Computed values

Within r2SCAN (on a learned potential's structures, which DFT didn't relax again where its forces were small, with any size correction from that potential's own relaxations), CaTi$_{2}$O$_{5}$ (Pmmn, #59) is found to have an E$_{m}$ (Cu_i, lowest-barrier path) of 0.086 eV.